{"formula": "rhombohedral PbTl2CaBr6", "sg": "R3, No. 146", "xc": "SevenNet-0 (machine-learned potential)", "cell volume (hexagonal axes, Z = 3) [Å³]": 1146}
{"formula": "Al2Be3Si6O18 beryl", "xc": "r2SCAN+D4", "cell volume (58 atoms) [Å³]": 674.5}
{"formula": "YScIn2N4", "sg": "Cm", "xc": "LDA", "cell volume (16 atoms) [Å³]": 198.5}
{"formula": "Zn2Be3Si5N10", "sg": "Pc", "xc": "HSE", "cell volume (Z = 4) [Å³]": 724.8}
{"formula": "zinc-blende SiGe", "sg": "F-43m, No. 216", "xc": "PET-OMAD-S (machine-learned potential)", "cell volume [Å³]": 169.6, "number of formula units Z": 4}
{"formula": "NbCo2Ni", "sg": "Ama2", "xc": "r²SCAN", "cell volume [Å³]": 193.0, "number of formula units Z": 4, "volume per atom [Å³]": 12.06}
{"formula": "antiperovskite AlGd3C", "xc": "HSE", "cell volume [Å³]": 121.7, "number of formula units Z": 1}
{"formula": "cubic HgGa", "sg": "P213, No. 198", "xc": "PET-OMAD-S (machine-learned potential)", "cell volume (Z = 4) [Å³]": 171.3}
{"formula": "2H-Au", "xc": "GGA-PBE", "cell volume [Å³]": 35.83, "number of atoms in the cell": 2, "volume per atom [Å³]": 17.92}
{"formula": "cubic PdTe2", "sg": "Pa-3, No. 205", "xc": "rev-vdW-DF2", "cell volume [Å³]": 294.4, "number of formula units Z": 4, "volume per atom [Å³]": 24.53}
{"formula": "rutile VO2", "sg": "P42/mnm", "xc": "MACE-MPA-0 (machine-learned potential)", "cell volume [Å³]": 62.04, "number of formula units Z": 2}
{"formula": "tetragonal Sr2AsF", "sg": "P4/mmm, No. 123", "xc": "GGA-PBEsol", "cell volume [Å³]": 101.9, "number of atoms in the cell": 4}
{"formula": "double perovskite ZrMgLa2O6", "xc": "HSE", "cell volume (Z = 2) [Å³]": 264.0}
{"formula": "orthorhombic Ni5Ti", "sg": "Cmmm, No. 65", "xc": "GGA-PBEsol", "cell volume (Z = 2) [Å³]": 131.6}
{"formula": "tetragonal CdNa2GeO4", "sg": "I-42m, No. 121", "xc": "r²SCAN", "cell volume (16 atoms) [Å³]": 229.6, "volume per atom [Å³]": 14.35}
{"formula": "trigonal HfTi4ZrN6", "sg": "P3m1, No. 156", "xc": "PET-OMAD-S (machine-learned potential)", "cell volume (Z = 1) [Å³]": 120.8}
{"formula": "ZrNi2Ag3", "sg": "P6/mmm", "xc": "HSE", "cell volume [Å³]": 100.2, "number of formula units Z": 1}
{"formula": "trigonal Nb4Ge3", "sg": "P-31m, No. 162", "xc": "r²SCAN", "cell volume [Å³]": 582.0, "number of atoms in the cell": 35}
{"formula": "tetragonal In8Na", "sg": "I4/mmm, No. 139", "xc": "r²SCAN", "cell volume (Z = 2) [Å³]": 468.5, "volume per atom [Å³]": 26.03}
{"formula": "orthorhombic Zr3GeO8", "sg": "Cmmm, No. 65", "xc": "rigid-ion Morse (force field)", "cell volume (24 atoms) [Å³]": 285.6}
{"formula": "monoclinic NaBC5", "sg": "Pm, No. 6", "xc": "r²SCAN", "cell volume [Å³]": 153.3, "number of formula units Z": 2, "volume per atom [Å³]": 10.95}
{"formula": "tetragonal Zn8V", "sg": "I4/mmm, No. 139", "xc": "r²SCAN", "cell volume (Z = 2) [Å³]": 254.5}
{"formula": "Au2Ag2Ga", "sg": "Cmcm", "xc": "SevenNet-l3i5 (machine-learned potential)", "cell volume [Å³]": 371.2, "number of formula units Z": 4}
{"formula": "tetragonal Ga2ZnIr2Co2Mn", "sg": "P4mm, No. 99", "xc": "GGA-PBEsol", "cell volume (8 atoms) [Å³]": 99.23}
{"formula": "orthorhombic NiRuMo2", "sg": "Cmmm, No. 65", "xc": "OFR2", "cell volume (8 atoms) [Å³]": 109.4, "volume per atom [Å³]": 13.68}
{"formula": "monoclinic Hf2VSeS5", "sg": "Cm, No. 8", "xc": "rVV10", "cell volume (Z = 2) [Å³]": 391.2, "volume per atom [Å³]": 21.73}
{"formula": "trigonal Ge5Si7", "sg": "P3m1, No. 156", "xc": "PW91", "cell volume [Å³]": 265.2, "number of atoms in the cell": 12}
{"formula": "orthorhombic Sn2Ca3O7", "sg": "Cmcm, No. 63", "xc": "r²SCAN", "cell volume [Å³]": 634.1, "number of atoms in the cell": 48}
{"formula": "La2ScInO6", "sg": "Fm-3m", "xc": "GGA-PBEsol", "cell volume (Z = 4) [Å³]": 538.5}
{"formula": "Ba3RhTaO7", "sg": "I4mm", "xc": "optB88-vdW", "cell volume (24 atoms) [Å³]": 366.0}
{"formula": "monoclinic Cd2K2STeSe", "sg": "Cm, No. 8", "xc": "CHGNet 0.3.0 (machine-learned potential)", "cell volume (14 atoms) [Å³]": 469.1}
{"formula": "SrLa2Se4", "sg": "P2/m", "xc": "HSEsol", "cell volume [Å³]": 230.8, "number of formula units Z": 1}